Calculated properties

Sr3CrN4 in Pmn21 by DFT-HSE06 => computed VBM–CBM gap 2.5 eV
(102) InSbS3 surface in Pnma, S-terminated, with InSbS beneath, from the bulk band edges by r²SCAN+rVV10 => surface EA 4.6 eV
SrNi2P2 in I4/mmm by DFT-r2SCAN => phonon cutoff energy 43 meV
α-quartz SiO2, N-S pair (NO–SO) by PBE0 (remark: the host may rearrange around N_O–S_O(+3); N_O–S_O(+3) may not be converged; the host may rearrange around N_O–S_O(+2)) => (+3/+2) CTL above the VBM 0.54 eV
Y7S8 in Fm-3m by DFT-r2SCAN => 400–700 nm absorption cross section per volume of a sphere in water in the small-particle limit 40 μm²/μm³, 700–1350 nm absorption cross section per volume of a sphere in water in the small-particle limit 12 μm²/μm³
TiCuAl2 in P4/mmm by DFT-r2SCAN => average volume per atom 14 Å^3/atom
Sr3NTe in Pm-3m by DFT-PBEsol => enthalpy of formation -1.0 eV per atom
Ca2Pd3ZnGe4 in P-4m2 by DFT-r2SCAN (remark: metallic, and in good metals electrons carry most of the heat) => bulk-to-shear modulus ratio 3.54, P-wave velocity VP 4.37 km/s, sound velocity vT (shear mode) 1.98 km/s, average acoustic velocity 2.24 km/s, T_Debye 250 K, minimum lattice thermal conductivity 0.66 W m-1 K-1